At the r2SCAN+rVV10 with HSE06 band edges level, the CdTe (100) [F-43m]/InGaSb<sub>2</sub> (001) [P-4m2] [zincblende (100)] interface, lattice match 4 (remark: not checked against measurements) shows a valence band offset (CdTe relative to InGaSb<sub>2</sub>) of -0.62 eV and a conduction band offset (CdTe relative to InGaSb<sub>2</sub>) of 0.55 eV.

At the r2SCAN+rVV10 level, K<sub>2</sub>ZrBr<sub>2</sub>Cl<sub>4</sub> (C2/m) shows an electron effective mass for density of states calculations of 8.8 mₑ, an effective conduction band density of states (300 K) of 6.5e+20 cm^-3, an energy distance from the lowest conduction band to the next of 0.00 eV, a hole effective mass of 3.9 mₑ, a hole DOS effective mass of 10 mₑ and a VB effective density of states at 300 K of 8.2e+20 cm^-3.

In experiments on NiO (Fm-3m), the bulk modulus is 189 GPa. At the r2SCAN+U level, NiO (Fm-3m) shows a calculated dE_g^dir/d ln V of -1.40 eV, a d ln μ/d ln V of the magnetic moment μ of 0.13 and a bulk modulus under hydrostatic loading of 213 GPa.

At the r2SCAN+U level, NiSnTeO6 (P-31c) shows an electric field gradient V<sub>zz</sub> at Te of 0.67 ×10²¹ V/m², a Te-site field-gradient asymmetry parameter of 0.00, an electric field gradient V<sub>zz</sub> at O of 12.3 ×10²¹ V/m², an O-site field-gradient asymmetry parameter of 0.96, a magnitude of the O quadrupole coupling constant of 7.63 MHz and a highest nuclear quadrupole resonance frequency of oxygen of 2.03 MHz.

At the r2SCAN+rVV10 level, HfN (100) [Fm-3m] on top of BeO (10-10) [P6<sub>3</sub>mc], lattice match 2 shows a minimum interfacial distance of 1.80 Å and a dipole-induced potential shift at the interface of 0.0343 eV.

At the r2SCAN+rVV10 level, Au<sub>3</sub>InBi<sub>2</sub> (Cmcm) shows a modulus of elasticity in shear of 20.0 GPa, a Young's modulus E of 55.8 GPa, a ν of 0.40, a mass density of 12.9 g/cm^3, a bulk modulus under hydrostatic loading of 87.7 GPa and a universal anisotropy factor A<sub>U</sub> of 1.7.

At the PET-OMat-S (machine-learned potential) level, GdScCu<sub>4</sub> (Pmma) (superlattice period 1 + 1) shows a K<sub>0</sub> of 86 GPa.

According to r2SCAN, Sc<sub>3</sub>NiN (Cmcm) has a ρλ product along the least favorable axis of 35.7 ×10⁻¹⁶ Ω m² and a transport spin polarization P<sub>t</sub> of 21 %.

At the r2SCAN+rVV10 level, Rb<sub>2</sub>BaCdAs<sub>2</sub> (Pmc2<sub>1</sub>) shows an electric field gradient V<sub>zz</sub> at Ba of 7.31 ×10²¹ V/m², a Ba-site field-gradient asymmetry parameter of 0.21, a magnitude of the Ba quadrupole coupling constant of 41.7 MHz, a highest nuclear quadrupole resonance frequency of barium of 21.0 MHz, an electric field gradient V<sub>zz</sub> at Cd of -5.03 ×10²¹ V/m² and a Cd-site field-gradient asymmetry parameter of 0.80.

According to r2SCAN, Ra<sub>2</sub>LuTaO<sub>6</sub> (Fm-3m) has a m<sub>e</sub>* of 0.70 mₑ.

At the r2SCAN level, LiPaZrS<sub>4</sub> (Imma) shows an occupation n_6d per Pa atom of 2.5, an occupation n_5f per Pa atom of 1.8, a normalized first moment of the occupied Pa 5f projected density of states about E<sub>F</sub> of -1.54 eV, an occupation n_4d per Zr atom of 2.7, an occupation n_3p per S atom of 4.6 and a normalized first moment of the occupied S 3p projected density of states about E<sub>F</sub> of -4.08 eV.

According to r2SCAN, Y5ZrP6 (C2/m) has a reflectivity at 450 nm of 37 %, a reflectivity at 550 nm of 38 %, a reflectivity at 633 nm of 38 % and a reflectivity at 650 nm of 37 %.